## BaSrZnAl in R3m, La substitutional on Sr, 1 in every 7 substituted
PET-MAD-S 1.6 (machine-learned potential) results
substitution energy: -0.06 eV

## Pt2CoNiCu2Al4 in Cm
HISS+SOC results
remark: doubtful: the cells may be in different spin or electronic states, so their differences needn't come from the stated change
volume per atom: 14.6 A^3/atom

## Tl2FeHfO6 in R3
HSE06 hybrid DFT results
maximum magnitude of the atomic-sphere moment μ(Fe): 4.01 Bohr magnetons
maximum magnitude of the atomic-sphere moment μ(Tl): 0.17 Bohr magnetons

## Pnma PtGe(001) on Fm-3m Mg2Sn(110)
r²SCAN+rVV10 results
shortest interatomic distance across the interface: 2.63 Å
interface dipole potential: 0.95 eV

## La2RhZn3Ga4 in P-4m2
r2SCAN meta-GGA results
rigidity modulus: 37.2 GPa
elastic modulus (E): 97.9 GPa
Poisson's ratio ν: 0.31
ρ: 7.35 g cm⁻³
K: 87.7 GPa
universal anisotropy: 0.27

## CdCN3H6I3 in Cc
r²SCAN+rVV10 shifted to the HSE06 gap results
long-wavelength index of refraction: 1.89
ε_inf: 3.55
n at 589 nm: 1.95
optical birefringence (λ → ∞): 0.086
birefringence value (Δn) at λ = 589 nm: 0.092
constringence: 20

## PtCu2Zn3 in P-3m1, Mg substitutional on Zn (next to 7 Cu, 1 Pt and 6 Zn), 1 in every 18 substituted
MS0 results
remark: doubtful
density of electronic states g(E) within roughly 0.4 eV on either side of the Fermi level: 0.286 states/eV per atom

## CuGa2AsSe2 in I-4m2
r²SCAN+rVV10 results
bulk modulus: 73 GPa

## CaTe3O8 in C2/c, C on O's site, site 8f at 0.1 0.24 0.12
r²SCAN with HSE06 band edges results
number of unpaired electrons in the +4 charge state: 0.00
number of unpaired electrons in the +2 charge state: 0.00
number of unpaired electrons in the +1 charge state: 1
number of unpaired electrons in the 0 charge state: 0.00
number of unpaired electrons in the -2 charge state: 0.00

## Ti2PSe2 in R-3m
HISS results
density of electronic states g(E) within roughly 0.2 eV on either side of the Fermi level: 0.318 states/eV per atom

## α-thorium disilicide
r2SCAN meta-GGA results
unscreened Drude plasma energy: 5.85 eV
minimum unscreened plasma energy over polarizations: 5.50 eV
lowest plasmon energy: 15.59 eV
negative of the ratio of the real to the imaginary part of the permittivity at 633 nm: 0.82
solar absorptance of an opaque sample: 31 %
T_vis of a 10 nm film: 28 %

## Si0.34375Ge0.65625/Si0.65625Ge0.21875Sn0.125 on Ge0.9375Sn0.0625(001)
HSE06 + SOC results
CBM of the second layer relative to the first layer: -0.124 eV
VBM of the first layer relative to the second layer: 0.141 eV
calculated band gap of the first layer: 0.575 eV
calculated band gap of the second layer: 0.592 eV